Simulation summary

Compound; Space group; Case; Method; Remark; Result
Mo2SnS6; P-3m1; -; LDA; -; electronic DOS in a window of about ±0.2 eV centered on the Fermi energy 0.283 states/eV per atom
HfRuGa2; Cmcm; -; GGA-PBEsol; -; electronic DOS in a window of about ±0.2 eV centered on the Fermi energy 0.697 states/eV per atom
Ca3AlN3; P4/mmm; +2% [001] uniaxial strain; LDA; -; electronic DOS in a window of about ±0.2 eV centered on the Fermi energy 0.271 states/eV per atom
Mg6Pt2Ag; P-3m1; -; SCAN+rVV10; -; electronic DOS in a window of about ±0.2 eV centered on the Fermi energy 0.336 states/eV per atom
HfPt2Se5Te; P3m1; (0001) plane strained biaxially by -1.5%; HSE12s+SOC; -; electronic DOS in a window of about ±0.2 eV centered on the Fermi energy 0.075 states/eV per atom
Mo4CuGeC2; P-6m2; -; HSE; -; "electronic DOS in a window of about ±0.2 eV centered on the Fermi energy 0.402 states/eV per atom; VRH shear modulus G 94.66 GPa; polycrystalline Young's modulus (Hill) 248.3 GPa; second-order elastic constant C11 364.2 GPa; second-order elastic constant C12 134.8 GPa; second-order elastic constant C13 176.6 GPa"
Hf2CSi; P63/mmc; -; LDA (VWN); -; electronic DOS in a window of about ±0.2 eV centered on the Fermi energy 0.333 states/eV per atom
Ti4Mn3Ru; Pmmm; ε_biax = -2.4% in the (001) plane, all other strains zero; r²SCAN; doubtful; "electronic DOS in a window of about ±0.2 eV centered on the Fermi energy 0.682 states/eV per atom; spin polarisation in the vicinity of the Fermi level -65.41 %; maximum site-projected spin moment 1.251 μB"
ordered Sn0.25Si0.25Ge0.5; P3m1; (0001) plane strained biaxially by +3%; WC; -; electronic DOS in a window of about ±0.2 eV centered on the Fermi energy 0.086 states/eV per atom
Cd4Pd2GaAl; P-6m2; (0001) plane strained biaxially by -1.2%; HSE; -; electronic DOS in a window of about ±0.2 eV centered on the Fermi energy 0.176 states/eV per atom
HfWTi2C4; R3m; -; r²SCAN; -; electronic DOS in a window of about ±0.2 eV centered on the Fermi energy 0.230 states/eV per atom
HfCu2; I4/mmm; (110) surface, 9.2-Å-thick slab; LDA; -; electronic DOS in a window of about ±0.2 eV centered on the Fermi energy 0.471 states/eV per atom
Mg2RhSi; P63/mmc; (10-10) surface, 10.8-Å-thick slab; r2SCAN+rVV10; doubtful; electronic DOS in a window of about ±0.2 eV centered on the Fermi energy 0.375 states/eV per atom
TaS2; -; freestanding sheet, parallel-stacked bilayer, S on top of S; r²SCAN; -; electronic DOS in a window of about ±0.2 eV centered on the Fermi energy 0.769 states/eV per atom
Hg2PoTe; P4/mmm; +1% [110] uniaxial strain; HSE12; -; "electronic DOS in a window of about ±0.2 eV centered on the Fermi energy 0.440 states/eV per atom; mean magnitude of the group velocity on the Fermi surface 8.102 10⁵ m/s; energy relative to the unstrained structure 0.685 meV/atom; σ_uniaxial (tensile > 0) 0.823 GPa"
Zn2N; Pnnm; -; r²SCAN; -; electronic DOS in a window of about ±0.2 eV centered on the Fermi energy 0.346 states/eV per atom
PtPd2; P-3m1; +2% biaxial strain in the (0001) plane; SCAN; -; "electronic DOS in a window of about ±0.2 eV centered on the Fermi energy 1.764 states/eV per atom; mean magnitude of the group velocity on the Fermi surface 3.218 10⁵ m/s; energy relative to the unstrained structure 10.88 meV/atom; direction-averaged in-plane stress σ_ip (positive for tension) 5.788 GPa"
NbTi2SnS8; C2; freestanding sheet, layer count 2; HSE06+D3(BJ); -; electronic DOS in a window of about ±0.2 eV centered on the Fermi energy 0.258 states/eV per atom
PtNiGeSi; Pmm2; external pressure of 7.5 GPa; HSEsol; -; "electronic DOS in a window of about ±0.2 eV centered on the Fermi energy 0.168 states/eV per atom; mean magnitude of the group velocity on the Fermi surface 7.934 10⁵ m/s"
Rh8Cu; I4/mmm; under +4.5% shear between [001] and [100]; GAM; -; electronic DOS in a window of about ±0.2 eV centered on the Fermi energy 1.861 states/eV per atom
LaAgTe; P4/nmm; -; HISS; -; electronic DOS in a window of about ±0.2 eV centered on the Fermi energy 0.209 states/eV per atom
ScNiBi2; P4/nmm; at 1 GPa; LDA; -; electronic DOS in a window of about ±0.2 eV centered on the Fermi energy 0.634 states/eV per atom
Fe5Sn; P4/mmm; -; r²SCAN; -; "electronic DOS in a window of about ±0.2 eV centered on the Fermi energy 0.609 states/eV per atom; spin polarisation in the vicinity of the Fermi level -47.00 %; VRH shear modulus G 49.23 GPa; polycrystalline Young's modulus (Hill) 130.8 GPa; second-order elastic constant C11 160.6 GPa; second-order elastic constant C12 127.4 GPa"
LaTiCu2Ga; I-4m2; on the lattice of LaTiIr2Ga; vdW-DF-cx; -; electronic DOS in a window of about ±0.2 eV centered on the Fermi energy 0.892 states/eV per atom
Sc3InO; Pm-3m; +0.5% [111] uniaxial strain; OFR2; -; "electronic DOS in a window of about ±0.2 eV centered on the Fermi energy 0.663 states/eV per atom; energy relative to the unstrained structure 0.200 meV/atom; σ_uniaxial (tensile > 0) 0.868 GPa"
Pd5Hg; Cmmm; -; MS-PBEl; -; electronic DOS in a window of about ±0.2 eV centered on the Fermi energy 1.158 states/eV per atom
In2Se; P-3m1; -; r2SCAN-L; -; "electronic DOS in a window of about ±0.2 eV centered on the Fermi energy 0.272 states/eV per atom; mean magnitude of the group velocity on the Fermi surface 7.467 10⁵ m/s"
Fe3Ge; Fm-3m; no spin; PBEsol+SOC; -; "electronic DOS in a window of about ±0.2 eV centered on the Fermi energy 3.084 states/eV per atom; relative energy vs. the run started from ferromagnetic order 329.5 meV per Fe atom"
Cu3SbTe4; I-42m; (100) surface, 15.1 Å film; SOGGA; -; electronic DOS in a window of about ±0.2 eV centered on the Fermi energy 0.537 states/eV per atom
Heusler TiRu2Ga; -; -; vdW-DF-cx; -; "electronic DOS in a window of about ±0.2 eV centered on the Fermi energy 0.872 states/eV per atom; mean magnitude of the group velocity on the Fermi surface 3.383 10⁵ m/s"
NbMo2Se2Te4; P3m1; -; r2SCAN+rVV10; -; electronic DOS in a window of about ±0.2 eV centered on the Fermi energy 0.494 states/eV per atom
Ni3AgCuGa3; Pmm2; -; LDA; -; electronic DOS in a window of about ±0.2 eV centered on the Fermi energy 0.487 states/eV per atom